First-principles data

Within r2SCAN+rVV10, the cesium silver lead chloride CsAgPb$_2$Cl$_7$ (I$\bar{4}$m2, tetragonal) is found to have an absorption cross section per unit volume of a small sphere in water from 400 to 700 nm of 5.6 μm²/μm³ and an absorption cross section per unit volume of a small sphere in water from 700 to 1350 nm of 12 μm²/μm³. Within DFT-r2SCAN, CuBSeS (I212121) (at 300 K) is found to have a phonon thermal conductivity of 6.9 W m⁻¹ K⁻¹, a phonon thermal conductivity of the isotopically pure crystal of 7.0 W m⁻¹ K⁻¹, a κ$_{ph}$ with boundary scattering for 100 nm grains of 3.2 W m⁻¹ K⁻¹, a lattice thermal diffusivity of 3.1 mm²/s, an isochoric heat capacity Cv of 2.21 MJ/(m³ K) and an anharmonic linewidth/frequency (heat-capacity-weighted, %) of 1.9. Within DFT-r2SCAN, the potassium strontium vanadium oxide KSrVO$_4$ (P2$_1$2$_1$2$_1$, orthorhombic) (at 600 K) is found to have a frequency at 50% cumulative lattice thermal conductivity for 100 nm grains of 59 cm⁻¹. Within DFT-r2SCAN, CuPS3 (P42/mnm) is found to have an average volume per atom of 21.0 Å^3/atom. Within DFT-HSE06, the Fe-Pt-Zn compound FePt$_3$Zn (C2/c, monoclinic) is found to have a computed bandgap of 0.00 eV. Tantalum dissolved at low concentration in δ-Ni$_2$Si was studied in DFT-r2SCAN (remark: it replaces Si), where its solution enthalpy at the solid solubility limit equals 1.48 eV and its solute relaxation volume equals 7.4 Å³ per solute atom. Within DFT-r2SCAN, the Mn-Rh-Zn compound MnRhZn$_4$ (Immm, orthorhombic) is found to have a density of states at the Fermi energy of 0.22 per eV per atom. Cu2MgSnTe4 (I-42m) was studied in DFT-PBEsol, where its crystallographic density D$_x$ equals 5.53 g/cm³ and its decomposition energy (negative if stable) equals 47 meV/atom. a Pb$_3$Sn$_2$STe$_4$(11$\bar{2}$0) slab (R3m, rhombohedral) (4.4 Å film) was studied in DFT-r2SCAN, where its surface ionization potential equals 4.88 eV. the iron indium iridium oxide FeInIrO$_6$ (P$\bar{3}$1c, trigonal) was studied in r2SCAN+U, where its average Bader charge of Fe equals 1.98 e, its average Bader charge of In equals 2.00 e, its average Bader charge of Ir equals 2.25 e and its average Bader charge of O equals -1.04 e. the cesium silver palladium chloride Cs$_2$AgPdCl$_5$ (P4/mmm, tetragonal) was studied in r2SCAN+rVV10, where its NN Pd–Cl separation equals 2.32 Å, its NN Ag–Cl separation equals 2.48 Å and its NN Cs–Cl separation equals 3.57 Å. Within DFT-HSE06, the (010) surface of manganese chromium fluoride MnCrF$_4$ (P2$_1$/c, monoclinic) (terminated by F over F and MnCr, from the bulk band edges) is found to have a conduction band minimum below the vacuum level of 2.37 eV. Within DFT-r2SCAN, SnSiO$_4$ (P3$_1$21, trigonal) is found to have a crystallographic density D$_x$ of 4.03 g/cm³, a decomposition energy (negative if stable) of 214 meV/atom and an E$_{coh}$ of 5.45 eV atom⁻¹. Within r2SCAN+rVV10, Cu2PtF6 (C2/c) is found to have a stiffness matrix element C$_{11}$ of 63.8 GPa, a stiffness matrix element C$_{12}$ of 47.6 GPa, a stiffness matrix element C$_{13}$ of 38.5 GPa, a stiffness matrix element C$_{22}$ of 135 GPa, a stiffness matrix element C$_{23}$ of 53.7 GPa and a stiffness matrix element C$_{33}$ of 135 GPa. C6H14CuN2O6 (P21) was studied in r2SCAN+rVV10, where its Neel temperature equals 1.2 K, its T$_{MFA}$ equals 3.9 K, its Θ$_{CW}$ equals -0.077 K, its width of the magnon spectrum equals 3.2 meV and its maximum magnon velocity equals 0.81 km s⁻¹. the La-Mg-Ga compound LaMg$_6$Ga$_2$ (P4/mmm, tetragonal) was studied in DFT-r2SCAN, where its average volume per atom equals 22.8 Å^3/atom.